{"formula": "BiSI", "sg": "P4/mmm", "xc": "r2SCAN+D4", "magnetic moment [μB/formula unit]": 0.00}
{"formula": "Ba6Bi3O", "sg": "Cmc21", "xc": "r2SCAN+rVV10", "remark": "the magnetic order is undecided", "net magnetic moment [μB per formula unit]": 0.83}
{"formula": "LiBa2Bi", "sg": "Fm-3m", "xc": "r2SCAN+rVV10", "magnetic moment per formula unit [μB]": 0.00}
{"formula": "B2 TiBe", "xc": "r2SCAN+rVV10", "total magnetic moment [μB/formula unit]": 0.00}
{"formula": "petříčekite (CuSe2)", "xc": "vdW-DF-cx", "net moment [μB/formula unit]": 0.00}
{"formula": "Tl2AgGaF6", "sg": "R3", "xc": "r²SCAN", "magnetic moment [μB/formula unit]": 0.00}
{"formula": "LiMnCrO4", "sg": "Pmc21", "xc": "r2SCAN+U", "net magnetisation per formula unit [μB]": 0.00}
{"formula": "CsAgZrSe2S", "sg": "Cmcm", "xc": "r²SCAN", "net magnetisation per formula unit [μB]": 0.00}
{"formula": "CoPd", "sg": "P-6m2", "xc": "r²SCAN", "magnetic moment [μB/formula unit]": 2.3}
{"formula": "As4S5", "sg": "P21/m", "xc": "r2SCAN+rVV10", "net moment [μB/formula unit]": 0.00}
{"formula": "RhBi3", "sg": "Im-3", "xc": "r2SCAN+rVV10", "magnetic moment per formula unit [μB]": 0.00}
{"formula": "HgH2", "sg": "Cmc21", "xc": "r2SCAN+D4", "magnetic moment [μB/formula unit]": 0.00}
{"formula": "ThCo2Ni3", "sg": "P6/mmm", "xc": "r²SCAN", "net magnetisation per formula unit [μB]": 3.56}
{"formula": "LiLa2OsO6", "sg": "P21/c", "xc": "r²SCAN", "net magnetic moment [μB/formula unit]": 0.00}
{"formula": "Y3Fe2B2N3", "sg": "I4/mmm", "xc": "HSE06", "total magnetic moment per formula unit [μB]": 3.55}
{"formula": "Mn2Co3Ni2Ga", "sg": "P4mm", "xc": "r²SCAN", "net magnetisation per formula unit [μB]": 13.72}
{"formula": "V2WO6", "sg": "P-31m", "xc": "r2SCAN+rVV10", "magnetic moment per formula unit [μB]": 4.00}
{"formula": "KGeTaO5", "sg": "Pna21", "xc": "r²SCAN", "net moment per formula unit [μB]": 0.00}
{"formula": "Ba2IrNiO6", "sg": "Fm-3m", "xc": "LDA+U", "remark": "other calculations of this phase find no net moment", "magnetic moment [μB per formula unit]": 4.08}
{"formula": "Ce2Ta2C3", "sg": "Cmmm", "xc": "r²SCAN", "net magnetic moment [μB per formula unit]": 0.00}
{"formula": "LaPd6Sn4", "sg": "P-6m2", "xc": "r²SCAN", "magnetic moment [μB/formula unit]": 0.00}
{"formula": "LiBaSb", "sg": "P63/mmc", "xc": "HSE06", "total spin moment [μB/formula unit]": 0.00}
{"formula": "Li2CuO2", "sg": "Imm2", "xc": "PBE+D3(BJ)", "remark": "another spin order may be lower", "net magnetic moment [μB/formula unit]": 1.0}
{"formula": "Ta4Te", "sg": "P4/nmm", "xc": "PBE", "net magnetisation per formula unit [μB]": 0.00}
{"formula": "Cu3CrSe4", "sg": "I-42m", "xc": "r²SCAN", "magnetic moment per formula unit [μB]": 1.03}
{"formula": "weberite-type La3TaO7", "xc": "r2SCANh", "total spin moment per formula unit [μB]": 0.00}
{"formula": "Tc4C", "sg": "R-3m", "xc": "r²SCAN", "magnetic moment [μB/formula unit]": 0.00}
{"formula": "CoGe", "sg": "R-3m", "xc": "PBEsol", "remark": "another spin order may be lower", "net magnetic moment [μB/formula unit]": 0.68}
{"formula": "PbHfO3", "sg": "R-3", "xc": "r2SCAN+rVV10", "magnetic moment [μB/formula unit]": 0.00}
{"formula": "Ca2FeAl2HSi4BO16", "sg": "P-1", "xc": "r2SCAN+U", "magnetic moment [μB per formula unit]": 4.00}
{"formula": "NaLiMgSiTe4", "sg": "Pc", "xc": "HSE06", "net magnetisation per formula unit [μB]": 0.00}
{"formula": "BaHfTi3N5", "sg": "Cmcm", "xc": "r²SCAN", "net moment per formula unit [μB]": 0.00}